Computed values

Formula & Space group & Theory & Volume-normalized absorption cross section of a small nanosphere in water (400–700 nm) [μm²/μm³] & Volume-normalized absorption cross section of a small nanosphere in water (700–1350 nm) [μm²/μm³] \\
\hline
Ti₄NbC₃N₂ & R3̄m & DFT (r2SCAN) & 16 & 11 \\
Sc4PtZnGa2 & R-3m & DFT (r2SCAN) & 16 & 6.6 \\
Ti₃Ge & Pmmn & DFT (r2SCAN) & 14 & 4.5 \\
Sr₄InGa₂ & R3̄m & DFT (r2SCAN) & 31 & 5.4 \\
Y6CO2N3 & C2/m & DFT (r2SCAN) & 12 & 22 \\
Ti₂Ni₉Pd & P4/mmm & DFT (r2SCAN) & 9.5 & 2.8 \\
Ti₅NbC₅ & C2/m & DFT (r2SCAN) & 14 & 5.2 \\
YNiZn₃ & P2₁/m & DFT (r2SCAN) & 23 & 3.9 \\